{"formula": "Ba2CuRuO6", "sg": "#139", "xc": "DFT (r2SCAN)", "Curie–Weiss θ [K]": 151}
{"formula": "NiInIO6", "sg": "#102", "xc": "DFT (r2SCAN)", "Curie–Weiss θ [K]": -34}